## EuThV2O8 [I-4m2]
r2SCAN meta-GGA results
volume of the unit cell (24 atoms): 349.7 Å³

## monoclinic Cu1 O3 V1 [C2/c, monoclinic]
r2SCAN+U results
volume of the unit cell: 486.0 Å³
number of atoms in the cell: 40